First-principles data

| Formula | Space group | System | Method | Thermoelectric power at 600 K and a carrier density of 1e+18 cm⁻³ [μV/K] | Thermoelectric power at 600 K and a carrier density of 1e+19 cm⁻³ [μV/K] | Thermoelectric power at 600 K and a carrier density of 1e+20 cm⁻³ [μV/K] | Thermoelectric power at 600 K and a carrier density of 1e+21 cm⁻³ [μV/K] |
|---|---|---|---|---|---|---|---|
| BaHf(AsO₄)₂ | C2/m | n-type carriers | r²SCAN with spin–orbit coupling | -637 | -439 | -245 | -74 |